Computed values

formula & space group & functional & 2p orbital population per C atom (occupied states) & VBM-referenced center of mass of the occupied C 2p partial DOS [eV] & 2p orbital population per O atom (occupied states) & VBM-referenced center of mass of the occupied O 2p partial DOS [eV] & 2p orbital population per N atom (occupied states) & VBM-referenced center of mass of the occupied N 2p partial DOS [eV] \\
\hline
C$_{12}$H$_{16}$CaCl$_2$N$_4$O$_4$ & No. 15 & r2SCAN+rVV10 & 2.7 & -4.42 & 4.9 & -3.05 & 3.9 & -3.93 \\